At the HSE06 hybrid DFT level, KBeCrO3 (P21/m) shows a calculated band gap of 4.87 eV. At the r2SCAN meta-GGA level, monoclinic Y8RuGa2 (No. 12) shows a Drude plasma frequency of 1.80 eV, an RMS Fermi velocity of 2.29 ×10⁵ m/s, a resistivity–mean free path product (ρλ) of 37.4 ×10⁻¹⁶ Ω m², a minimum plasma frequency of 1.62 eV, a maximum plasma frequency of 2.00 eV and a product of resistivity and electron mean free path along the most favourable axis of 31.6 ×10⁻¹⁶ Ω m². According to r2SCAN+rVV10, monoclinic Ag2HgGeTe2Se2 (No. 5) has an electron effective mass me* at 23° from the (001) normal of 0.088 m0, an electron mass parallel to the b-axis of 0.12 m0 and an electron effective mass in a direction tilted 23 degrees from the a axis of 0.14 m0. At the r2SCAN meta-GGA level, C14 zirconium dialuminide (No. 194) shows a phonon cutoff frequency of 482 cm⁻¹, an average phonon frequency of 243 cm⁻¹, a first-moment Debye temperature of 466 K, a widest phononic band gap of 0 cm⁻¹, a phonon zero-point energy EZP of 45.2 meV per atom and a cV(298 K) of 0.455 kJ/(kg K). According to DFT (PBEsol), AgCo2NiF8 (Cmmm) (remark: not the ground state) has an average volume per atom of 12.1 Å^3/atom. According to r2SCAN meta-GGA, tetragonal HfCuSiAs (No. 129) has a crystal density of 9.05 g/cm³, a decomposition energy ΔEd (compound minus competing phases) of 11 meV per atom, an atomisation energy per atom of 5.06 eV atom⁻¹ and a D(EF) of 0.15 per eV per atom. At the r2SCAN+U+rVV10 level, monoclinic Cd2FeI6 (No. 12) shows a formation enthalpy of -0.61 eV atom⁻¹. According to r2SCAN meta-GGA, orthorhombic BaNi5Sb2 (No. 71) has a CIE L* of 75, a CIELAB a* of 4, a colour coordinate b* of 8 and a C* (CIELAB color) of 9.